Calculated properties

With PET-OMAD-S+D3(BJ) (machine-learned potential), we obtain for LiAsF6 in R-3, No. 148 a cell volume V (hexagonal axes) of 277.5 Å³, a number of formula units Z of 3 and a volume per atom of 11.56 Å³.